DFT results

compound; space group; theory; remark; result
tetragonal B₂AsP; I-42d; r²SCAN + SOC; -; "undoped conductivity over relaxation time (600 K) 2e-05 ×10¹⁸ per Ω m s; undoped conductivity over relaxation time (900 K) 0.0033 ×10¹⁸ per Ω m s"
WO3; Pbcm; r²SCAN + SOC; -; undoped conductivity over relaxation time (900 K) 0.00026 ×10¹⁸ per Ω m s
β-Cd₃TeO₆; -; r²SCAN + SOC; The undoped crystal's own electrons and holes change the coefficient by 10 μV/K or more up to 10¹⁸ per cm³ at 900 K, and the second set's often at heavier doping and lower temperature too. Those values hang on the gap, and on giving electrons and holes the same relaxation time. r2SCAN usually makes a gap too narrow. HSE06 gives these bands a gap of 2.44 eV; "undoped conductivity over relaxation time (a, 900 K) 0.0036 ×10¹⁸ per Ω m s; undoped conductivity over relaxation time (c, 900 K) 0.0034 ×10¹⁸ per Ω m s"
triclinic PdTeI₂; P-1; HSE06 + SOC; -; "undoped conductivity over relaxation time (third, 300 K) 0.00010 ×10¹⁸ per Ω m s; undoped conductivity over relaxation time (third, 600 K) 0.030 ×10¹⁸ per Ω m s; undoped conductivity over relaxation time (third, 900 K) 0.26 ×10¹⁸ per Ω m s"
hexagonal LiBaAs (lithium barium arsenide); P-6m2; r²SCAN + SOC; The undoped crystal's own electrons and holes change the coefficient by 10 μV/K or more up to 10¹⁸ per cm³ at 900 K, and the second set's often at heavier doping and lower temperature too. Those values hang on the gap, and on giving electrons and holes the same relaxation time. r2SCAN usually makes a gap too narrow. HSE06 gives these bands a gap of 1.20 eV; "undoped conductivity over relaxation time (600 K) 0.00034 ×10¹⁸ per Ω m s; undoped conductivity over relaxation time (900 K) 0.016 ×10¹⁸ per Ω m s"
rhombohedral InTe (indium telluride); R3m; HSE06 + SOC; -; "undoped conductivity over relaxation time (a, 600 K) 0.00047 ×10¹⁸ per Ω m s; undoped conductivity over relaxation time (a, 900 K) 0.017 ×10¹⁸ per Ω m s; undoped conductivity over relaxation time (c, 600 K) 0.0012 ×10¹⁸ per Ω m s; undoped conductivity over relaxation time (c, 900 K) 0.039 ×10¹⁸ per Ω m s"
Cu2ZnSiSe4; I-42m; HSE06 + SOC; -; undoped conductivity over relaxation time (900 K) 0.00041 ×10¹⁸ per Ω m s
tetragonal BiCuOSe; P4/nmm; HSE06 + SOC; -; "undoped conductivity over relaxation time (600 K) 0.0091 ×10¹⁸ per Ω m s; undoped conductivity over relaxation time (900 K) 0.18 ×10¹⁸ per Ω m s"
rhombohedral Ag₃BO₃; R-3c; r²SCAN + SOC; The undoped crystal's own electrons and holes change the coefficient by 10 μV/K or more up to 10¹⁸ per cm³ at 900 K, and the second set's often at heavier doping and lower temperature too. Those values hang on the gap, and on giving electrons and holes the same relaxation time. r2SCAN usually makes a gap too narrow. HSE06 gives these bands a gap of 2.20 eV; "undoped conductivity over relaxation time (a, 900 K) 0.010 ×10¹⁸ per Ω m s; undoped conductivity over relaxation time (c, 900 K) 0.0084 ×10¹⁸ per Ω m s"
Cu2InAlS4; I-4; r²SCAN + SOC; The undoped crystal's own electrons and holes change the coefficient by 10 μV/K or more up to 10¹⁸ per cm³ at 900 K, and the second set's often at heavier doping and lower temperature too. Those values hang on the gap, and on giving electrons and holes the same relaxation time. r2SCAN usually makes a gap too narrow. HSE06 gives these bands a gap of 2.06 eV; "undoped conductivity over relaxation time (a, 900 K) 0.0084 ×10¹⁸ per Ω m s; undoped conductivity over relaxation time (c, 900 K) 0.0077 ×10¹⁸ per Ω m s"
orthorhombic Ru₂Si₃; -; r²SCAN + SOC; The undoped crystal's own electrons and holes change the coefficient by 10 μV/K or more up to 10¹⁸ per cm³ at 900 K, and the second set's often at heavier doping and lower temperature too. Those values hang on the gap, and on giving electrons and holes the same relaxation time. HSE06 gives these bands a gap of 1.08 eV; "undoped conductivity over relaxation time (a, 600 K) 0.0050 ×10¹⁸ per Ω m s; undoped conductivity over relaxation time (a, 900 K) 0.067 ×10¹⁸ per Ω m s; undoped conductivity over relaxation time (b, 600 K) 0.014 ×10¹⁸ per Ω m s; undoped conductivity over relaxation time (b, 900 K) 0.19 ×10¹⁸ per Ω m s; undoped conductivity over relaxation time (c, 600 K) 0.0094 ×10¹⁸ per Ω m s; undoped conductivity over relaxation time (c, 900 K) 0.14 ×10¹⁸ per Ω m s"
orthorhombic Cu₂HgSiS₄; Pmn2₁; HSE06 + SOC; -; "undoped conductivity over relaxation time (a, 900 K) 0.00033 ×10¹⁸ per Ω m s; undoped conductivity over relaxation time (b, 900 K) 0.00015 ×10¹⁸ per Ω m s; undoped conductivity over relaxation time (c, 900 K) 0.00024 ×10¹⁸ per Ω m s"
triclinic TeSe₃O; P1; r²SCAN + SOC; The undoped crystal's own electrons and holes change the coefficient by 10 μV/K or more up to 10¹⁸ per cm³ at 900 K, and the second set's often at heavier doping and lower temperature too. Those values hang on the gap, and on giving electrons and holes the same relaxation time. r2SCAN usually makes a gap too narrow. HSE06 gives these bands a gap of 1.70 eV; "undoped conductivity over relaxation time (600 K) 3.6e-05 ×10¹⁸ per Ω m s; undoped conductivity over relaxation time (900 K) 0.0036 ×10¹⁸ per Ω m s"
CsPbBr3; P4/mbm; HSE06 + SOC; -; undoped conductivity over relaxation time (900 K) 0.00054 ×10¹⁸ per Ω m s
LiMoS2; P-1; r²SCAN + SOC; The undoped crystal's own electrons and holes change the coefficient by 10 μV/K or more up to 10¹⁹ per cm³ at 900 K, and the second set's often at heavier doping and lower temperature too. Those values hang on the gap, and on giving electrons and holes the same relaxation time. r2SCAN usually makes a gap too narrow. HSE06 gives these bands a gap of 1.59 eV; "undoped conductivity over relaxation time (600 K) 0.00025 ×10¹⁸ per Ω m s; undoped conductivity over relaxation time (900 K) 0.014 ×10¹⁸ per Ω m s"
tetragonal Ca₂As (calcium arsenide); I4/mmm; r²SCAN + SOC; The undoped crystal's own electrons and holes change the coefficient by 10 μV/K or more up to 10²¹ per cm³ at 300 K, up to 10²¹ at 600 K and up to 10²¹ at 900 K, and the second set's often at heavier doping and lower temperature too. Those values, of which some even have their sign reversed, hang on the overlap, and on giving electrons and holes the same relaxation time. r2SCAN can close a real gap. HSE06 gives these bands a gap of 0.39 eV; "undoped conductivity over relaxation time (a, 300 K) 10 ×10¹⁸ per Ω m s; undoped conductivity over relaxation time (a, 600 K) 16 ×10¹⁸ per Ω m s; undoped conductivity over relaxation time (a, 900 K) 22 ×10¹⁸ per Ω m s; undoped conductivity over relaxation time (c, 300 K) 1.2 ×10¹⁸ per Ω m s; undoped conductivity over relaxation time (c, 600 K) 1.5 ×10¹⁸ per Ω m s; undoped conductivity over relaxation time (c, 900 K) 1.8 ×10¹⁸ per Ω m s"